DFT (r2SCAN) run on VRh5Ir6 (Immm) finished: average V Bader charge = 1.37 e, average Rh Bader charge = 0.04 e, average Ir Bader charge = -0.26 e